Crystal, Space group, Case, Method, Result
Ba2S2SnTe2, "P2_1/m, No. 11", T/K = 600, r²SCAN+rVV10, cubic anharmonicity of the forces at classical thermal amplitudes as a percentage of the harmonic term 29; percent of heat-carrying phonon scattering due to four-phonon processes 23; percent of lattice heat conduction due to interband phonon tunneling 31
HfSb2, "P4/nmm, No. 129", -, r2SCAN meta-GGA, electronic density of states N(EF) with SO coupling 0.36 per eV per atom
AgAu2CaIn3Y2, "Amm2, No. 38", -, r2SCAN meta-GGA, single-crystal elastic constant C11 82.6 GPa; single-crystal elastic constant C12 68.9 GPa; single-crystal elastic constant C13 66.7 GPa; single-crystal elastic constant C22 126 GPa; single-crystal elastic constant C23 47.8 GPa; single-crystal elastic constant C33 128 GPa
Bi2MnSr, "I4/mmm, No. 139", -, r²SCAN with spin–orbit coupling, magnetocrystalline anisotropy constant 1.70 MJ/m³; E_MCA 1.3 meV per magnetic atom
Ni5AuAl6, Cmmm, -, r2SCAN meta-GGA, per-atom electron population of the occupied Ni(3d) states 9.0; centre of gravity of the occupied Ni 3d states with respect to the Fermi energy -2.31 eV; per-atom electron population of the occupied Au(5d) states 9.5; centre of gravity of the occupied Au 5d states with respect to the Fermi energy -6.70 eV; per-atom electron population of the occupied Al(3p) states 2.4; centre of gravity of the occupied Al 3p states with respect to the Fermi energy -4.69 eV
Cu3MoAsSe3, Pma2, -, r2SCAN meta-GGA, ρ 5.70 g/cm³; decomposition energy (negative if stable) 11 meV per atom; cohesive energy Ec 3.80 eV atom⁻¹
NbV3W2, Cmmm, -, r2SCAN meta-GGA, density of states at the Fermi level 1.20 per eV per atom
lithium oxide (111)/lithium peroxide (0001) interface, -, -, r²SCAN+rVV10, work of separation W_sep 1.11 J m-2; shortest distance across the interface 1.86 Å; interfacial dipole 0.864 eV
Br6KLaMg, "P-31c, No. 163", -, r²SCAN+rVV10 shifted to the HSE06 gap, RI (long-wavelength limit) 1.75; high-frequency relative permittivity 3.05; refractive index at 589 nm 1.78; long-wavelength Δn 0.032; birefringence at 589 nm 0.036; Abbe number (νd) 34
MgHf5Ru6, Immm, -, r2SCAN meta-GGA, ρ × λ (worst axis) 16.8 ×10⁻¹⁶ Ω m²
Cu2SSe2Zr, "C2/m, No. 12", -, r2SCAN meta-GGA, electric field gradient (EFG) Vzz at zirconium nuclei -5.64 ×10²¹ V/m²; Zr-site field-gradient asymmetry parameter 0.15; Zr quadrupolar coupling constant CQ (absolute value) 24.0 MHz; highest Zr NQR frequency 7.16 MHz; electric field gradient (EFG) Vzz at sulfur nuclei -7.23 ×10²¹ V/m²; S-site field-gradient asymmetry parameter 0.22
Co14FeNi, "Amm2, No. 38", -, r²SCAN with spin–orbit coupling, magnetocrystalline anisotropy constant 0.015 MJ/m³; E_MCA 0.0010 meV per magnetic atom; total spin magnetisation (μ₀M_spin) 1.93 T